First-principles data

Q: What does DFT-r2SCAN give for orthorhombic Ta₅Al (#65)?
A: The unit cell volume (12 atoms) is 211.7 Å³.

Task: estimate the DFT-r2SCAN result for BaAu2Ga2 (P4/nmm).
Answer: unit cell volume (10 atoms) 228.0 Å³

Task: estimate the DFT (LDA) result for α-silicon nitride.
Answer: cell volume 289.2 Å³ and number of atoms in the cell 28

Task: estimate the DFT-PBEsol result for tetragonal BaRhCoSb₂ (#119).
Answer: unit cell volume 228.7 Å³, number of atoms in the cell 10 and volume per atom 22.87 Å³

Task: estimate the DFT-PBE result for tetragonal ammonium bromide (NH₄Br) (#129).
Answer: unit cell volume 152.8 Å³, number of formula units Z 2 and volume per atom 12.73 Å³

Q: What does DFT-PBEsol give for tetragonal Sr₂PbSnO₆ (#123)?
A: The unit cell volume (Z = 1) is 142.8 Å³.

Q: What does DFT-r2SCAN give for tetragonal Ag₄Au₅ (#139)?
A: The cell volume (Z = 2) is 312.8 Å³ and the volume per atom is 17.38 Å³.

Task: estimate the DFT-r2SCAN result for tetragonal Ba₅Si₃ (#130).
Answer: cell volume 1200 Å³ and number of formula units Z 4

Task: estimate the DFT-r2SCAN result for Mo4PdAuN2 (P-3m1).
Answer: unit cell volume 832.0 Å³ and number of formula units Z 8

Q: What does DFT-PBEsol give for rhombohedral In₂Al₅P₇ (#160)?
A: The unit cell volume (hexagonal axes) is 915.0 Å³, the number of atoms in the cell is 42 and the volume per atom is 21.79 Å³.

Q: What does r2SCAN+rVV10 give for trigonal Cu₂HfP₂ (#164)?
A: The cell volume (Z = 1) is 75.41 Å³.

Task: estimate the r2SCAN+rVV10 result for monoclinic CuHgO₂ (#14).
Answer: unit cell volume 101.8 Å³ and number of formula units Z 2

Q: What does DFT-r2SCAN give for tetragonal GdIr₂Be₂ (#139)?
A: The volume of the conventional unit cell (Z = 2) is 153.4 Å³.

Task: estimate the DFT-r2SCAN result for trigonal Cs₃Ag₂CuF₉ (#164).
Answer: conventional cell volume 248.0 Å³, number of formula units Z 1 and volume per atom 16.53 Å³

Task: estimate the DFT-r2SCAN result for trigonal Na₂Al₂O(BO₃)₂ (#163).
Answer: unit cell volume 306.8 Å³, number of atoms in the cell 26 and volume per atom 11.80 Å³

Task: estimate the PET-OMAD-S (machine-learned potential) result for CdZnSSe (P3m1).
Answer: volume of the unit cell (8 atoms) 188.0 Å³ and volume per atom 23.50 Å³

Task: estimate the DFT-r2SCAN result for orthorhombic YMn₂PdO₆ (#71).
Answer: cell volume 414.8 Å³ and number of atoms in the cell 40

Task: estimate the DFT-r2SCAN result for monoclinic CsSbO₂ (#15).
Answer: volume of the unit cell (Z = 4) 385.4 Å³

Q: What does LAK give for orthorhombic TaVSi (#74)?
A: The unit cell volume (12 atoms) is 176.6 Å³.

Q: What does MACE-MPA-0 (machine-learned potential) give for HfWO5 (Pm)?
A: The volume of the conventional unit cell is 102.5 Å³ and the number of formula units Z is 1.

Task: estimate the MS2 result for hexagonal dipotassium disulfide (KS) (#194).
Answer: conventional cell volume 241.9 Å³ and number of atoms in the cell 8

Q: What does PET-MAD-S 1.6 (machine-learned potential) give for Ta2W2CN (P2/m)?
A: The cell volume (6 atoms) is 77.50 Å³ and the volume per atom is 12.92 Å³.

Q: What does optB88-vdW give for rhombohedral Al₂GaP₃ (#146)?
A: The volume of the conventional unit cell (hexagonal axes) is 752.1 Å³, the number of atoms in the cell is 36 and the volume per atom is 20.89 Å³.

Task: estimate the r2SCAN+rVV10 result for C20H18CdN8O10 (P-1).
Answer: cell volume V 588.2 Å³ and number of formula units Z 1

Task: estimate the DFT-r2SCAN result for tetragonal BaCuAgAs₂ (#119).
Answer: conventional cell volume (10 atoms) 219.9 Å³ and volume per atom 21.99 Å³

Q: What does DFT-PBEsol give for monoclinic CaMgAg₂Au₃ (#5)?
A: The volume of the unit cell is 265.8 Å³ and the number of atoms in the cell is 14.

Task: estimate the MACE-MPA-0 (machine-learned potential) result for tetragonal CoPt₃Si₄ (#107).
Answer: conventional cell volume 220.0 Å³ and number of formula units Z 2

Task: estimate the DFT-r2SCAN result for rhombohedral HfZr₃CN₃ (#160).
Answer: volume of the conventional unit cell (hexagonal axes, 24 atoms) 292.7 Å³

Q: What does r2SCAN+rVV10 give for BaMgSbF (P4/nmm)?
A: The volume of the unit cell is 205.0 Å³ and the number of atoms in the cell is 8.

Task: estimate the PET-MAD-S 1.6+D3(BJ) (machine-learned potential) result for orthorhombic aluminum antimonate (AlSbO₄) (#65).
Answer: cell volume V (12 atoms) 121.9 Å³

Task: estimate the DFT-r2SCAN result for orthorhombic ZrCuSn (#62).
Answer: cell volume V 223.6 Å³ and number of atoms in the cell 12

Task: estimate the HSE06+D3 result for orthorhombic SiTeS (#46).
Answer: volume of the conventional unit cell (12 atoms) 338.0 Å³